Calculated properties

Formula  Symmetry  Functional  Interband ε2 (3 eV)  Interband ε2 (5 eV)
Sc₄NiRu₂  No. 166  r²SCAN  15  12
NbRhCu  No. 107  r²SCAN  21  12